Simulation summary

At the HSE06 level, TlNbF3 (space group Pm-3m) shows a calculated bandgap energy of 0.6 eV.
At the r2SCAN+rVV10 level, Cs2HgTiF6 (space group Fm-3m) shows a volume of 21 Å3/atom.
According to PBEsol, table salt (NaCl) (uniaxially strained by -1.6% along [110]) has a density of 2.232 g/cm^3, a mean nearest-neighbor separation of 2.786 angstrom, a smallest first-neighbour distance of chlorine of 2.786 angstrom, a largest Cl–ligand distance in the first coordination shell of 2.802 angstrom and a strain averaged over the two transverse directions of 0.461 %. As measured, unstrained NaCl (rock salt, Fm-3m) has a density of 2.18 g/cm³ (298 K).
At the r2SCAN+U level, nickel molybdate (NiMoO4) (space group C2/m) shows a density of 4.64 g/cm^3 and an energy above the convex hull of competing phases of 6 meV per atom.
At the r²SCAN level, Rb2TiF6 (space group P63mc) shows a density of 3.69 g/cm^3, an energy above the convex hull of competing phases of 8 meV per atom and a cohesive energy Ec of 4.80 eV atom⁻¹. In the lab, Rb2TiF6 (P-3m1) shows a density of 3.6 g/cm³.
According to r²SCAN, SrFe2Si2 (space group I4/mmm) has a density of 4.77 g/cm^3, an energy above the convex hull of competing phases of 102 meV per atom, a cohesive energy Ec of 4.35 eV atom⁻¹ and a N(EF) of 0.35 per eV per atom.
At the r²SCAN level, Cs2Be2PtSe4 (space group C2/m) shows a density of 5.68 g/cm^3 and a cohesive energy Ec of 3.77 eV atom⁻¹.
According to r²SCAN, Li4ZnF6 (space group C2) has a volume of 9 Å3/atom.
According to r2SCAN+U, K2Fe3U2O10 (space group P1) (remark: the magnetic order is undecided) has a magnetic moment per atom of 0.0 μ_B/atom.
At the r²SCAN level, CrBN2 (space group R-3m) shows a magnetic moment per atom of 0.0 μ_B/atom.
At the PBEsol+D3(BJ) level, Na4ZnCdS4 (space group I222) (remark: doubtful: it includes the strain energy of another functional's geometry) shows a formation energy of -1.0 eV atom⁻¹.
At the PBEsol level, Ni2InBi (space group P4mm) (at p = 4 GPa) shows a calculated bandgap energy of 0.0 eV.